DFT results

RbAsS6 (space group Pmn21) by r2SCAN+rVV10 → ρ 2.67 g/cm^3, energy above the lowest-energy combination of other phases 48 meV atom⁻¹, energy of cohesion 3.15 eV per atom
LiAsF6 (space group R-3), Li vacancy, in the growth that favours it most by r2SCAN with HSE06 band edges (remark: further charges may be stable) → defect formation energy at mid-gap -0.33 eV